Calculations on BiAlTeO₆ (P-31c, No. 163) with r²SCAN yield a vibrational Helmholtz free energy at 50 K of 73 meV per atom, a vibrational Helmholtz free energy at 100 K of 72 meV per atom, a vibrational Helmholtz free energy at 200 K of 63 meV per atom, a vibrational Helmholtz free energy at 298 K of 48 meV per atom, a vibrational Helmholtz free energy at 600 K of -33 meV per atom and a vibrational Helmholtz free energy at 1000 K of -195 meV per atom.

Calculations on SrLaIr₂Ga₂ intermetallic (P-3m1, No. 164) with SevenNet-0 (machine-learned potential) yield a C44 of 10.93 GPa, a ν (Hill average) of 0.445, a longitudinal sound velocity v_l (polycrystalline) of 3.166 km/s, a polycrystalline transverse sound velocity of 0.996 km/s and a Θ_D (elastic) of 117.6 K.

Calculations on C3H5N9O3 (P21) with r2SCAN+rVV10 yield a stiffness matrix element C11 of 40.3 GPa, a stiffness matrix element C12 of 11.7 GPa, a stiffness matrix element C13 of 8.9 GPa, a stiffness matrix element C22 of 62.2 GPa, a stiffness matrix element C23 of 7.4 GPa and a stiffness matrix element C33 of 38.6 GPa.

Calculations on Sc₂PdZn₃ intermetallic (Fmmm, No. 69) with r²SCAN yield a formation enthalpy of -0.53 eV per atom.

Calculations on the barium palladium hydride Ba₂PdH₄ (I4/mmm, No. 139) with r²SCAN yield a mass density of 5.125 g/cm³, a mean nearest-neighbour distance of 2.202 Å, an a of 4.089 Å, a unit cell dimension c of 14.93 Å and a mean Ba-site bond distance (CN = 4) of 2.602 Å.

With PBE0, we obtain for crednerite CuMnO₂ (remark: in its own antiferromagnetic order) a total magnetic moment per atom of 0.00 μB per atom.

Calculations on Ti₂TaZn intermetallic (P4/mmm, No. 123) with r²SCAN yield a CIELAB lightness of 79, an a* of -4, a yellowness (b*) of 2 and a C* value in CIELAB color space of 4.

With r2SCAN + spin-orbit coupling, we obtain for RuPS (P2₁/c, No. 14) (remark: The undoped crystal's own electrons and holes change the coefficient by 10 μV/K or more up to 10¹⁸ per cm³ at 600 K and up to 10¹⁹ at 900 K, and the second set's often at heavier doping and lower temperature too. Those values hang on the gap, and on giving electrons and holes the same relaxation time. r2SCAN usually makes a gap too narrow. HSE06 gives these bands a gap of 1.23 eV) a Seebeck coefficient α at 600 K without doping of 132 uV/K and a Seebeck coefficient α at 900 K without doping of 85 uV/K.

With r2SCAN with HSE06 band edges, we obtain for the AlN(0001)–Ni₂Si interface (remark: this method failed its lab check) an n-SBH of 2.66 eV and a p-SBH of 2.95 eV.

With r²SCAN, we obtain for a Se dopant on a Te site (Se_Te) (site 1 of 2) in Y₈GaTe₄S₃ (R-3m, No. 166) (sublattice concentration 1/8) a N(E) within ~0.4 eV of E_F of 0.359 states/eV per atom.

Calculations on MgFeSb₄O₁₂ (Cmmm, No. 65) with r2SCAN+U yield a total magnetic moment per atom of 0.00 μB per atom.

Calculations on the terbium aluminum silicide TbAl₂Si₂ (P-3m1, No. 164) with r²SCAN yield an absorption cross section per particle volume (C_abs/V) for a small sphere immersed in water, 400 to 700 nm of 12 μm²/μm³ and an absorption cross section per particle volume (C_abs/V) for a small sphere immersed in water, 700 to 1350 nm of 6.9 μm²/μm³.